1. Yb-124 (Ba₂YbCu₄O₈): r²SCAN unscreened plasma frequency 2.39 eV, RMS Fermi velocity 4.21 ×10⁵ m/s, bulk resistivity × electron mean free path 38.9 ×10⁻¹⁶ Ω m², minimum plasma frequency 0.35 eV, Drude plasma energy (maximum over directions) 3.99 eV, resistivity–mean free path product along the best axis 14.7 ×10⁻¹⁶ Ω m²
2. LuCoSn (Pnma): r²SCAN unscreened plasma frequency 1.66 eV, RMS Fermi velocity 1.95 ×10⁵ m/s, bulk resistivity × electron mean free path 37.9 ×10⁻¹⁶ Ω m², minimum plasma frequency 1.55 eV, Drude plasma energy (maximum over directions) 1.76 eV, resistivity–mean free path product along the best axis 37.2 ×10⁻¹⁶ Ω m²
3. Hf2TiNi2Pd2As4 (Pm): r²SCAN unscreened plasma frequency 0.83 eV, RMS Fermi velocity 1.78 ×10⁵ m/s, bulk resistivity × electron mean free path 141 ×10⁻¹⁶ Ω m², minimum plasma frequency 0.40 eV, Drude plasma energy (maximum over directions) 1.10 eV, resistivity–mean free path product along the best axis 76.6 ×10⁻¹⁶ Ω m²
4. NbFeP (Pnma): r²SCAN unscreened plasma frequency 1.81 eV, RMS Fermi velocity 2.51 ×10⁵ m/s, bulk resistivity × electron mean free path 38.5 ×10⁻¹⁶ Ω m², minimum plasma frequency 1.56 eV, Drude plasma energy (maximum over directions) 2.03 eV, resistivity–mean free path product along the best axis 31.3 ×10⁻¹⁶ Ω m²
5. Ca2Ag2Au3 (C2/m): r²SCAN unscreened plasma frequency 4.91 eV, RMS Fermi velocity 8.31 ×10⁵ m/s, bulk resistivity × electron mean free path 18.0 ×10⁻¹⁶ Ω m², minimum plasma frequency 4.09 eV, Drude plasma energy (maximum over directions) 5.47 eV, resistivity–mean free path product along the best axis 15.3 ×10⁻¹⁶ Ω m²
6. CaLa₂Rh₄Ga₃ (P-4m2): r²SCAN unscreened plasma frequency 3.01 eV, RMS Fermi velocity 3.95 ×10⁵ m/s, bulk resistivity × electron mean free path 22.7 ×10⁻¹⁶ Ω m², minimum plasma frequency 2.78 eV, Drude plasma energy (maximum over directions) 3.41 eV, resistivity–mean free path product along the best axis 19.9 ×10⁻¹⁶ Ω m²
7. HfPd (Cmcm): r²SCAN unscreened plasma frequency 3.63 eV, RMS Fermi velocity 4.07 ×10⁵ m/s, bulk resistivity × electron mean free path 16.8 ×10⁻¹⁶ Ω m², minimum plasma frequency 3.44 eV, Drude plasma energy (maximum over directions) 3.88 eV, resistivity–mean free path product along the best axis 14.8 ×10⁻¹⁶ Ω m²
8. Ba₇Fe₅Ge₂O₂₀ (R-3m): r2SCAN+U unscreened plasma frequency 0.49 eV, RMS Fermi velocity 1.39 ×10⁵ m/s, bulk resistivity × electron mean free path 332 ×10⁻¹⁶ Ω m², minimum plasma frequency 0.01 eV, Drude plasma energy (maximum over directions) 0.60 eV, resistivity–mean free path product along the best axis 221 ×10⁻¹⁶ Ω m²
9. ZrNbP (Pnma): r²SCAN unscreened plasma frequency 3.23 eV, RMS Fermi velocity 3.89 ×10⁵ m/s, bulk resistivity × electron mean free path 19.8 ×10⁻¹⁶ Ω m², minimum plasma frequency 2.90 eV, Drude plasma energy (maximum over directions) 3.38 eV, resistivity–mean free path product along the best axis 17.9 ×10⁻¹⁶ Ω m²
10. Hf₂MoSb (P4/mmm): r²SCAN unscreened plasma frequency 4.50 eV, RMS Fermi velocity 5.34 ×10⁵ m/s, bulk resistivity × electron mean free path 14.1 ×10⁻¹⁶ Ω m², minimum plasma frequency 3.96 eV, Drude plasma energy (maximum over directions) 5.42 eV, resistivity–mean free path product along the best axis 10.6 ×10⁻¹⁶ Ω m²
11. SbN₂Se₂ (C2/m): r2SCAN+rVV10 unscreened plasma frequency 2.58 eV, RMS Fermi velocity 3.42 ×10⁵ m/s, bulk resistivity × electron mean free path 32.3 ×10⁻¹⁶ Ω m², minimum plasma frequency 0.17 eV, Drude plasma energy (maximum over directions) 3.18 eV, resistivity–mean free path product along the best axis 21.4 ×10⁻¹⁶ Ω m²
12. Pt₄Cu₁₅Au (P4/mmm): r²SCAN unscreened plasma frequency 6.16 eV, RMS Fermi velocity 7.70 ×10⁵ m/s, bulk resistivity × electron mean free path 10.8 ×10⁻¹⁶ Ω m², minimum plasma frequency 5.96 eV, Drude plasma energy (maximum over directions) 6.25 eV, resistivity–mean free path product along the best axis 10.4 ×10⁻¹⁶ Ω m²
13. Yb₃Ge₈ (P-1): r²SCAN unscreened plasma frequency 1.79 eV, RMS Fermi velocity 2.08 ×10⁵ m/s, bulk resistivity × electron mean free path 35.1 ×10⁻¹⁶ Ω m², minimum plasma frequency 1.60 eV, Drude plasma energy (maximum over directions) 2.01 eV, resistivity–mean free path product along the best axis 28.9 ×10⁻¹⁶ Ω m²
14. SmCuCd (P-62m): r²SCAN unscreened plasma frequency 4.01 eV, RMS Fermi velocity 4.33 ×10⁵ m/s, bulk resistivity × electron mean free path 14.4 ×10⁻¹⁶ Ω m², minimum plasma frequency 3.50 eV, Drude plasma energy (maximum over directions) 4.88 eV, resistivity–mean free path product along the best axis 8.96 ×10⁻¹⁶ Ω m²
15. HfMnSi (Pnma): r²SCAN unscreened plasma frequency 1.15 eV, RMS Fermi velocity 1.83 ×10⁵ m/s, bulk resistivity × electron mean free path 73.2 ×10⁻¹⁶ Ω m², minimum plasma frequency 0.98 eV, Drude plasma energy (maximum over directions) 1.35 eV, resistivity–mean free path product along the best axis 59.9 ×10⁻¹⁶ Ω m²
16. Ta10Ge6B (P-31m): r²SCAN unscreened plasma frequency 3.15 eV, RMS Fermi velocity 3.92 ×10⁵ m/s, bulk resistivity × electron mean free path 21.0 ×10⁻¹⁶ Ω m², minimum plasma frequency 3.03 eV, Drude plasma energy (maximum over directions) 3.20 eV, resistivity–mean free path product along the best axis 20.3 ×10⁻¹⁶ Ω m²
17. La₂Rh₃AuSn₄ (P-4m2): r²SCAN unscreened plasma frequency 4.12 eV, RMS Fermi velocity 4.78 ×10⁵ m/s, bulk resistivity × electron mean free path 14.5 ×10⁻¹⁶ Ω m², minimum plasma frequency 2.87 eV, Drude plasma energy (maximum over directions) 4.62 eV, resistivity–mean free path product along the best axis 11.6 ×10⁻¹⁶ Ω m²
18. Zr2Al3 (Fdd2): r²SCAN unscreened plasma frequency 3.15 eV, RMS Fermi velocity 3.83 ×10⁵ m/s, bulk resistivity × electron mean free path 20.1 ×10⁻¹⁶ Ω m², minimum plasma frequency 2.46 eV, Drude plasma energy (maximum over directions) 3.92 eV, resistivity–mean free path product along the best axis 13.9 ×10⁻¹⁶ Ω m²
19. Ba2Ir3 (Cmce): r²SCAN unscreened plasma frequency 3.66 eV, RMS Fermi velocity 4.98 ×10⁵ m/s, bulk resistivity × electron mean free path 20.0 ×10⁻¹⁶ Ω m², minimum plasma frequency 0.57 eV, Drude plasma energy (maximum over directions) 4.98 eV, resistivity–mean free path product along the best axis 11.0 ×10⁻¹⁶ Ω m²
20. Hf5Zr2Co2Pd (P4/mbm): r²SCAN unscreened plasma frequency 2.62 eV, RMS Fermi velocity 2.28 ×10⁵ m/s, bulk resistivity × electron mean free path 18.2 ×10⁻¹⁶ Ω m², minimum plasma frequency 1.97 eV, Drude plasma energy (maximum over directions) 3.58 eV, resistivity–mean free path product along the best axis 10.4 ×10⁻¹⁶ Ω m²
21. V₃Fe₄Zn (R-3m): r²SCAN unscreened plasma frequency 3.15 eV, RMS Fermi velocity 2.43 ×10⁵ m/s, bulk resistivity × electron mean free path 13.6 ×10⁻¹⁶ Ω m², minimum plasma frequency 3.11 eV, Drude plasma energy (maximum over directions) 3.17 eV, resistivity–mean free path product along the best axis 13.1 ×10⁻¹⁶ Ω m²
22. Mn₆CoIr (Amm2): r²SCAN unscreened plasma frequency 2.61 eV, RMS Fermi velocity 2.78 ×10⁵ m/s, bulk resistivity × electron mean free path 21.7 ×10⁻¹⁶ Ω m², minimum plasma frequency 2.00 eV, Drude plasma energy (maximum over directions) 3.40 eV, resistivity–mean free path product along the best axis 13.9 ×10⁻¹⁶ Ω m²
23. Ba₅Sr₄In₄ (I4/m): r²SCAN unscreened plasma frequency 1.46 eV, RMS Fermi velocity 1.95 ×10⁵ m/s, bulk resistivity × electron mean free path 48.6 ×10⁻¹⁶ Ω m², minimum plasma frequency 1.43 eV, Drude plasma energy (maximum over directions) 1.53 eV, resistivity–mean free path product along the best axis 43.1 ×10⁻¹⁶ Ω m²
24. Ce₂FeIr₃Si₄ (P-4m2): r²SCAN unscreened plasma frequency 1.52 eV, RMS Fermi velocity 1.84 ×10⁵ m/s, bulk resistivity × electron mean free path 45.3 ×10⁻¹⁶ Ω m², minimum plasma frequency 1.34 eV, Drude plasma energy (maximum over directions) 1.82 eV, resistivity–mean free path product along the best axis 36.7 ×10⁻¹⁶ Ω m²